Computed values

Task: estimate the HSE result for a B monovacancy paired with Be at the B position in hexagonal BN (remark: Be_B–v_B(0) can rearrange into a lower defect; Be_B–v_B(0) has rearranged away from the named sites; Be_B–v_B can rearrange into a lower defect; v_B can rearrange into a lower defect).
Answer: pair binding energy for E_F at the VBM (energy cost of separating the pair) 2.35 eV and pair binding energy for neutral pair from neutral constituents (energy cost of separating the pair) 2.35 eV

Task: estimate the r²SCAN result for NaGeNbO5 (P21/c) (at 300 K).
Answer: median heat-carrier MFP 12 nm, median speed of heat-carrying phonons 2.7 km s⁻¹ and median lifetime of heat-carrying phonons 3.7 ps

Q: What does r2SCAN + spin-orbit coupling give for positive charge carriers (holes) in Ba3SSe2 (Immm)?
A: The S (300 K, doping 1e+18 cm⁻³) is 560 uV/K, the S (300 K, doping 1e+19 cm⁻³) is 364 uV/K, the S (300 K, doping 1e+20 cm⁻³) is 189 uV/K and the S (300 K, doping 1e+21 cm⁻³) is 87 uV/K.

Task: estimate the r2SCAN+rVV10 shifted to the HSE06 gap result for Br6LiNaZn2 (C2/c).
Answer: lowest photon energy with direct absorption coefficient α_dir ≥ 1 μm⁻¹ 4.59 eV, calculated excess of the optical onset over the energy gap 0.12 eV, lowest photon energy with direct absorption coefficient α_dir ≥ 10 μm⁻¹ 5.45 eV, optical absorption coefficient for vertical transitions at a wavelength of 589 nm 0.00 per μm and ideal solar cell efficiency for a 0.5 μm thick absorber with direct absorption only 0.0 %

Q: What does M05 give for 1T-HfS2 (P-3m1) (+2.4% uniaxial strain parallel to [1-100])?
A: The calculated bandgap is 2.78 eV.
When unstrained HfS2 (P-3m1) is measured, the band gap is 1.9 eV.

Q: What does r²SCAN give for LaMg2Ni2 (C2/m)?
A: The Re ε_r at 633 nm wavelength is -5.6 and the ε″(633 nm) is 17.

Task: estimate the r2SCAN+rVV10 result for Rb2HgTiS4 (Fddd).
Answer: ΔE_f -1.22 eV per atom

Task: estimate the G0W0 with spin-orbit coupling result for B2Se4Zn (I-42m).
Answer: calculated bandgap 2.30 eV